Simulation summary

orthorhombic Ru2YB2 in Fddd was studied in r²SCAN, where its mean linear thermal expansion at 300 K in the full quasi-harmonic approximation by r2SCAN equals 5.4 10⁻⁶/K and its share of the other modes' expansion at 300 K that stiffening modes cancel, by r2SCAN equals 1 %.
Within PET-OMat-S (machine-learned potential), BaSrAu10 in P6/mmm is found to have a bulk modulus of 81 GPa.
rhombohedral Cs2CaTe2O6 in R-3m was studied in DD-r2SCANH with spin-orbit coupling, where its excess of the least direct gap over the band gap by DD-r2SCANH equals 0.14 eV.
Within MACE-MPA-0 (machine-learned potential), trigonal Sn2CuAg in P-3m1 (remark: without LO-TO splitting) is found to have a top optical phonon of 164 cm⁻¹.
half-Heusler PtMgSb was studied in anisotropic Eliashberg theory in PBEsol, where its superconducting temperature by anisotropic Eliashberg theory equals 0.2 K.
Within r²SCAN, hexagonal Al9Rh2Ba in P6/mmm is found to have a density of 4.24 g/cm³, an energy above competing phases of -24 meV/atom, a cohesive energy of 4.38 eV/atom and a states at Fermi level of 0.13 per eV per atom.
Rh2CuAl in Pmm2 was studied in MACE-MPA-0 (machine-learned potential), where its volume equals 13.6 Å³ per atom.
Within r2SCAN+U, orthorhombic FeK2O3 in Pbcn is found to have a largest atomic moment of 3.12 μB, a magnetisation of 0.00 T and a lead of parallel spins over the best other order of -62 meV per magnetic atom.
Within r2SCAN+rVV10, stannite copper zinc silicon selenide is found to have a density of 5.34 g/cm³, an energy above competing phases of 6 meV/atom and a cohesive energy of 3.67 eV/atom. Experiment gives Cu2ZnSiSe4 (wurtz-stannite, Pmn21) a density of 5.242 g/cm³ (300 K, X-ray).
Within r²SCAN, trigonal IrRu2Li in P3m1 is found to have a density of 12.09 g/cm³, an energy above competing phases of 166 meV/atom, a cohesive energy of 5.31 eV/atom and a states at Fermi level of 0.58 per eV per atom.
tetragonal CuLi3Cl4 in I4/mmm was studied in r2SCAN+rVV10, where its energy of formation equals -1.70 eV per atom.
Within PBE, rock-salt magnesium monoxide (biaxial ε∥ = +2%, (111) plane) is found to have an energy relative to the unstrained cell of 8.591 meV/atom and a mean in-plane stress, positive in tension of 6.867 GPa.
Within r²SCAN, hexagonal AlZnSr2Ge2 in P-6m2 is found to have a net moment of 0.00 μB per atom.
Within r2SCAN+rVV10, orthorhombic TiK2Te2Se in Cmc2_1 is found to have a calculated least direct gap of 0.97 eV.
Within r²SCAN, tetragonal Hg4Mg2YLu in P4/mmm is found to have a resistivity at 300 K of a square wire 8 nm wide in r2SCAN of 24.7 μΩ cm.
triclinic lithium titanium oxyphosphate in P-1 was studied in r²SCAN, where its electronic permittivity by r2SCAN equals 3.69.
Within PBEsol, delafossite CuAlO2 in R-3m (-2% biaxial strain in the (0001) plane) is found to have an energy relative to the unstrained cell of 9.530 meV/atom and a mean in-plane stress, positive in tension of -7.634 GPa.
Within PBE, Hf2SnS5 in P3m1 is found to have a calculated band gap of 0.85 eV.
hexagonal AlMo3Hf3As2 in P-62m was studied in r²SCAN, where its calculated band gap equals 0.00 eV.
Within an optimally tuned hybrid with spin-orbit coupling, rhombohedral BeLi3TeCl3 in R3m is found to have a calculated band gap of 5.94 eV.
rhombohedral Al2ZrSc in R3m was studied in r²SCAN, where its largest atomic moment equals 0.23 μB, its magnetisation equals 0.03 T, its size of the spin polarisation at Fermi level equals 4 % and its lead of parallel spins over the best other order equals 11 meV per magnetic atom.
Within HSE06, monoclinic dirubidium trimolybdate in C2/c is found to have a calculated least direct gap of 4.96 eV.
Within r²SCAN, Ce2Mg8As7 in R-3m is found to have a density of 4.29 g/cm³, an energy above competing phases of 9 meV/atom, a cohesive energy of 3.44 eV/atom and a states at Fermi level of 0.11 per eV per atom.
Within r2SCAN+rVV10, averaged at 300 K, tetragonal BiMnK in P4/nmm is found to have a mean hole mass of 0.67 mₑ.